Simulation summary

| Compound | Space group | Functional | 3d orbital population per Mn atom (occupied states) | Occupied Mn 3d band center relative to the valence band maximum [eV] | 2p orbital population per B atom (occupied states) | Occupied B 2p band center relative to the valence band maximum [eV] | 2p orbital population per O atom (occupied states) | Occupied O 2p band center relative to the valence band maximum [eV] |
|---|---|---|---|---|---|---|---|---|
| LiMnBO3 | P-6 | r2SCAN+U | 5.2 | -2.50 | 1.1 | -5.73 | 5.1 | -4.07 |